Simulation summary

At the r2SCAN level, rhombohedral Ag<sub>2</sub>Ni<sub>15</sub>La<sub>2</sub> (R-3m) shows a density of states at the Fermi energy of 1.08 per eV per atom. According to r2SCAN, rhombohedral Ta<sub>3</sub>TiCa<sub>4</sub>N<sub>8</sub> (R-3m) has a density of states at the Fermi energy of 0.29 per eV per atom.